According to PBEsol, cubic SnNiRhSc in #216 has a volume of the unit cell (16 atoms) of 249.2 Å³.
According to LAK, tetragonal AuKSe2 in #127 has a volume of the unit cell (Z = 2) of 229.1 Å³.
At the PBE level, orthorhombic CoIrRuTa in #47 shows a volume of the unit cell of 56.18 Å³, a number of atoms in the cell of 4 and a volume per atom of 14.05 Å³.
According to PBE, PbGeCSi in R3m has a volume of the unit cell (hexagonal axes) of 245.9 Å³, a number of atoms in the cell of 12 and a volume per atom of 20.49 Å³.
According to r2SCAN, Pr2Ru3Ge5 in Ibam has a volume of the unit cell of 734.4 Å³, a number of formula units Z of 4 and a volume per atom of 18.36 Å³.
At the r2SCAN+rVV10 level, Rb2PtSb2 in Cmcm shows a volume of the unit cell (20 atoms) of 698.2 Å³ and a volume per atom of 34.91 Å³.
According to HSEsol, cubic ZrSi7 in #225 has a volume of the unit cell (32 atoms) of 472.1 Å³.
At the r2SCAN level, monoclinic FeNbTi3 in #12 shows a volume of the unit cell (20 atoms) of 314.2 Å³ and a volume per atom of 15.71 Å³.
At the SevenNet-l3i5 (machine-learned potential) level, monoclinic CdBaOSe in #6 shows a volume of the unit cell (16 atoms) of 397.6 Å³.
According to HISS, triclinic AlGa2InSb3As in #1 has a volume of the unit cell of 226.0 Å³ and a number of atoms in the cell of 8.
At the PET-MAD-S 1.6 (machine-learned potential) level, rhombohedral AlBiO3 in #161 shows a volume of the unit cell (hexagonal axes) of 332.3 Å³, a number of formula units Z of 6 and a volume per atom of 11.08 Å³.
At the r2SCAN level, simple cubic barium bismuthate shows a volume of the unit cell of 83.40 Å³ and a number of formula units Z of 1.
According to PBEsol, MgZn4Se3Te2 in R3m has a volume of the unit cell (hexagonal axes) of 761.3 Å³ and a number of atoms in the cell of 30.
According to PET-OMAD-S (machine-learned potential), rhombohedral In2CaAs2 in #166 has a volume of the unit cell (hexagonal axes) of 394.4 Å³ and a number of atoms in the cell of 15.
At the r2SCAN+U level, trigonal CoZn2K3F9 in #164 shows a volume of the unit cell of 199.8 Å³ and a number of formula units Z of 1.
At the BEEF-vdW level, C15 Co2Zr shows a volume of the unit cell of 335.8 Å³ and a number of atoms in the cell of 24.
According to r2SCAN, tetragonal ZnRu3SiGe in #139 has a volume of the unit cell (24 atoms) of 314.8 Å³.
According to PBEsol, monoclinic Ta3Zr2Si4 in #14 has a volume of the unit cell (Z = 2) of 292.5 Å³.
At the r2SCAN+rVV10 level, trigonal gold(I) iodide in #164 shows a volume of the unit cell of 122.0 Å³, a number of formula units Z of 2 and a volume per atom of 30.51 Å³.
According to LAK, Zn2SeTe in R3m has a volume of the unit cell (hexagonal axes) of 323.6 Å³ and a number of formula units Z of 3.
According to TM, orthorhombic AuTa3 in #65 has a volume of the unit cell (8 atoms) of 140.1 Å³.
At the PET-OMat-S (machine-learned potential) level, tetragonal Ga5CoU in #123 shows a volume of the unit cell (Z = 1) of 121.5 Å³.
According to HSE06, rhombohedral LaFeO3 in R-3c has a volume of the unit cell (hexagonal axes, 30 atoms) of 364.9 Å³.
According to PBEsol, trigonal Cu2UP2 in #164 has a volume of the unit cell of 80.79 Å³, a number of atoms in the cell of 5 and a volume per atom of 16.16 Å³.
According to r2SCAN, orthorhombic Y7B in #51 has a volume of the unit cell of 1905 Å³ and a number of formula units Z of 8.
According to PET-OMAD-S (machine-learned potential), rhombohedral PbSn2Si in #160 has a volume of the unit cell (hexagonal axes, 24 atoms) of 768.6 Å³.
At the MS2 level, hexagonal CrNbN2 in #187 shows a volume of the unit cell of 38.24 Å³ and a number of atoms in the cell of 4.
At the WC level, rhombohedral Pd3CdMgSi in #160 shows a volume of the unit cell (hexagonal axes) of 288.5 Å³ and a number of atoms in the cell of 18.
According to r2SCAN+rVV10, orthorhombic ordered CdSe0.25S0.75 in #31 has a volume of the unit cell of 413.4 Å³, a number of atoms in the cell of 16 and a volume per atom of 25.84 Å³.
At the optPBE-vdW level, rhombohedral Sc2SiGeTe6 in #146 shows a volume of the unit cell (hexagonal axes) of 965.5 Å³ and a number of formula units Z of 3.
According to r2SCAN, tetragonal AuNb14Ta in #123 has a volume of the unit cell of 286.4 Å³, a number of atoms in the cell of 16 and a volume per atom of 17.90 Å³.
At the r2SCAN+rVV10 level, orthorhombic sodium cobalt oxide in #33 shows a volume of the unit cell of 208.5 Å³ and a number of formula units Z of 4.